Computed values

According to SevenNet-0 (machine-learned potential), LiAgIn2Se4 (No. 42) has a configurational energy (I-4 ordering taken as zero) of -0.049 meV/atom.